First-principles data

Within r²SCAN, Ra3Cm2MoO9 (P-3m1) is found to have a net magnetisation of 0.00 μB per formula unit.
Within r²SCAN, LiCmCu2P2 (P-3m1) is found to have a net magnetisation of 7 μB per formula unit, a μ_0M of 0.89 T and a spin polarisation at the Fermi level of 89 %.
Within r²SCAN+U, NaFeCmWO6 (P21) is found to have a net magnetisation of 0.00 μB per formula unit.
Within r²SCAN+rVV10, CsMnCmSe3 (Cmcm) is found to have a net magnetisation of 0.00 μB per formula unit.
CmTiO3Cl (C2/m) was studied in r²SCAN, where its net magnetisation equals 0.00 μB per formula unit.
YCm3(PO4)4 (Cm) was studied in r²SCAN, where its net magnetisation equals 7 μB per formula unit and its μ_0M equals 0.27 T.